formula	space group	case	theory	result	expt.
IrBiP	P21/c, monoclinic	evaluated at temperature T = 300 K	r2SCAN	cubic forces at classical thermal displacements percent of harmonic 13; four phonon percent of heat carrying phonons scattering 4; tunnelling percent of conductivity 0.00	-
barium tetrafluorobromate	I-4, tetragonal	-	r2SCAN	largest longitudinal e 0.30 C/m²; size of hydrostatic d 0.0 pC/N; largest clamped film e31f 0.43 C/m²; largest harvesting figure 2.9 GPa	-
hexagonal InGaO3	P63/mmc, hexagonal	-0.75% strain applied along the [11-20] axis	DD-r²SCANH	calculated smallest direct gap 4.604 eV	unstrained InGaO3 (β-Ga2O3 type, C2/m): band gap = 3.3 eV (approximate)
Rb3PbMn2Br9	P-3m1, trigonal	-	r²SCAN+U+rVV10	distance to the next valence band of its spin 0.48 eV	-